First-principles data

Task: estimate the DFT (PBE) result for Tm2Hf2V4Si7 [I4/mmm].
Answer: unit-cell volume (Z = 4) 973.2 Å³

Task: estimate the DFT-LDA result for orthorhombic YPd [Cmcm, No. 63].
Answer: cell volume (Z = 4) 166.8 Å³ and volume per atom 20.85 Å³

Task: estimate the r2SCAN meta-GGA result for rhombohedral Cd2BiSbO6 [R-3, No. 148].
Answer: unit cell volume (hexagonal axes) 411.5 Å³ and number of atoms in the cell 30

Task: estimate the optB88-vdW result for cubic Sr(NO3)2 [Pa-3, No. 205].
Answer: conventional cell volume (36 atoms) 467.6 Å³

Q: What does DFT (PBEsol) give for orthorhombic FeSbO4 [Cmmm, No. 65]?
A: The cell volume (12 atoms) is 133.4 Å³.

Q: What does r2SCAN meta-GGA give for tetragonal Cu2CdSnTe4 [I-42m, No. 121]?
A: The unit-cell volume is 483.9 Å³ and the number of formula units Z is 2.

Q: What does r2SCAN+rVV10 give for monoclinic BaSr2CaSe4 [P2/m, No. 10]?
A: The unit cell volume is 246.1 Å³ and the number of formula units Z is 1.

Task: estimate the DFT (PBEsol) result for stannite-type Cu2CdSiTe4.
Answer: unit-cell volume 435.6 Å³ and number of atoms in the cell 16

Q: What does HSE06 hybrid DFT give for tetragonal Sc4AlN5 [I4/m, No. 87]?
A: The unit cell volume is 215.0 Å³ and the number of formula units Z is 2.

Q: What does DFT (PBE) give for rhombohedral LaSc2YO6 [R32, No. 155]?
A: The cell volume V (hexagonal axes, Z = 3) is 395.0 Å³.

Q: What does PET-OMAD-S (machine-learned potential) give for tetragonal MgZnO2 [P4/nmm, No. 129]?
A: The unit-cell volume (8 atoms) is 76.40 Å³.

Task: estimate the PBEsol+D3 result for tetragonal Cs2HgSiSe4 [I-42m, No. 121].
Answer: cell volume V 483.9 Å³ and number of formula units Z 2

Q: What does PET-OMAD-S (machine-learned potential) give for BaTiO3 [Amm2]?
A: The cell volume is 127.7 Å³ and the number of formula units Z is 2.

Q: What does optB88-vdW give for trigonal GaAlAsSb [P3m1, No. 156]?
A: The unit cell volume is 109.1 Å³ and the number of atoms in the cell is 4.

Q: What does PET-MAD-S 1.6+D3(BJ) (machine-learned potential) give for tetragonal CdZn3S4 [I-42m, No. 121]?
A: The cell volume is 329.0 Å³ and the number of formula units Z is 2.

Task: estimate the r2SCAN meta-GGA result for tetragonal TaNbSi2As2 [P4mm, No. 99].
Answer: cell volume V 96.84 Å³ and number of atoms in the cell 6